Calculated properties

| Crystal | Symmetry | System | Theory | Result |
|---|---|---|---|---|
| tetragonal Sr2Co3RuGe4 | P-4m2, #115 | - | r2SCAN | resistivity–mean free path product along the worst axis 29.7 ×10⁻¹⁶ Ω m² |
| Ta2Nb4Au3C3 | C2/c | - | r2SCAN | unscreened plasma frequency 4.97 eV; root-mean-square Fermi velocity 5.37 ×10⁵ m/s; ρλ 11.2 ×10⁻¹⁶ Ω m²; lowest plasma frequency ω_p 4.43 eV; ħω_p (max) 5.22 eV; resistivity–mean free path product along the best axis 10.0 ×10⁻¹⁶ Ω m² |
| Sc4Pt12Be | Im-3m | - | r2SCAN | mass per unit volume 15.95 g/cm^3; energy relative to competing phases 3 meV/atom; atomisation energy per atom 6.27 eV per atom; D(E_F) 0.47 per eV per atom |
| orthorhombic FeIr2 | Cmcm, #63 | - | r2SCAN | electric field gradient V_zz at Fe 0.79 ×10²¹ V/m² |
| trigonal CaZn2Sb2 | P-3m1, #164 | Zn vacancy | r²SCAN+rVV10 with HSE06 band edges | (0/-1) acceptor level above the valence band 0.01 eV; (0/-1) acceptor level below the conduction band 0.49 eV; (-1/-2) double acceptor level above the valence band 0.04 eV; (-1/-2) double acceptor level below the conduction band 0.47 eV |
| InSn4Se5 | Immm | - | r²SCAN+rVV10 | perceptual lightness L* 81; CIE 1976 a* coordinate -1; b* (CIELAB color) -5; C* 5 |
| monoclinic NiTeSe3 | C2/m, #12 | - | r2SCAN | unscreened plasma energy of the conduction electrons 2.51 eV; smallest principal value of unscreened ħω_p 2.17 eV; first (lowest) plasmon energy 19.21 eV; plasmonic figure of merit −ε′/ε″ at 633 nm 0.05; percentage of solar radiation absorbed by an opaque slab 43 %; luminous transmittance T_lum for a 10 nm thin film 25 % |
| CuAl0.25Fe0.75S2 | I-42d, #122 | random solid solution | HSE06 | calculated E_gap 1.58 eV |